{"formula": "Y2Cu2O5", "sg": "Pnma", "xc": "r2SCAN+U", "total spin moment [μB per formula unit]": 0.00}
{"formula": "CaRu2Ge2", "sg": "I4/mmm", "xc": "r2SCAN meta-GGA", "total spin moment [μB per formula unit]": 0.00}
{"formula": "HfVW", "sg": "Imma", "xc": "r2SCAN meta-GGA", "total spin moment [μB per formula unit]": 0.00}
{"formula": "Fe3PtPd2", "sg": "Pmmm", "xc": "HSE06 hybrid DFT", "total spin moment [μB per formula unit]": 10.87}
{"formula": "TlAgI2", "sg": "I4/mcm", "xc": "DFT (PBE)", "total spin moment [μB per formula unit]": 0.00}
{"formula": "Li2MnV2O7", "sg": "Cmcm", "xc": "PBE+U", "total spin moment [μB per formula unit]": 0.00}
{"formula": "AuGaAl", "sg": "F-43m", "xc": "r2SCAN meta-GGA", "total spin moment [μB per formula unit]": 0.00}
{"formula": "cubic Laves phase CaIr2", "xc": "r2SCAN+rVV10", "total spin moment [μB per formula unit]": 0.44}